La2SiO4Se in Pbcm, F on Se's site, in the growth that favours it most by r²SCAN with HSE06 band edges (remark: further charges may be stable) => formation energy with Fermi level at valence band top (charge +1) -1.41 eV